Computed values

Task: estimate the r2SCAN result for TlPd₂Te₃ (No. 164).
Answer: unit cell volume (Z = 2) 329.0 Å³

Task: estimate the HSE06 result for Zn₂SiS₄ (No. 82).
Answer: unit cell volume 285.0 Å³, number of atoms in the cell 14 and volume per atom 20.36 Å³

Task: estimate the Stillinger-Weber (force field) result for CdHg2Zn3Se6 (P3m1).
Answer: unit cell volume (Z = 1) 302.6 Å³

Q: What does LDA give for Ti₄Pt₄SiGe₃ (No. 215)?
A: The unit cell volume is 200.7 Å³ and the number of atoms in the cell is 12.

Task: estimate the LDA result for MgZn₃O₄ (No. 38).
Answer: unit cell volume (16 atoms) 191.3 Å³ and volume per atom 11.96 Å³

Q: What does PBEsol give for BeNi (Pm-3m)?
A: The unit cell volume (Z = 1) is 17.25 Å³.

Q: What does r2SCAN give for Cs₆S₂ICl (No. 187)?
A: The unit cell volume (10 atoms) is 517.3 Å³.

Q: What does r²SCAN+D4 give for orthorhombic gallium(III) selenide?
A: The unit cell volume is 247.4 Å³ and the number of formula units Z is 2.